{"compound": "Ag6Cu", "space_group": "C2/m, monoclinic", "method": "EAM (force field)", "Hill-averaged shear modulus GH [GPa]": 30.09, "VRH Young's modulus [GPa]": 82.75, "isotropic Poisson ratio (VRH)": 0.375, "polycrystalline longitudinal elastic wave velocity vl [km s⁻¹]": 3.819, "polycrystalline transverse sound velocity [km s⁻¹]": 1.709, "θD from elastic constants [K]": 226.1}
{"compound": "KSrCeCl6", "space_group": "P-31c", "method": "r2SCAN+U", "formation energy per atom [eV atom⁻¹]": -2.6}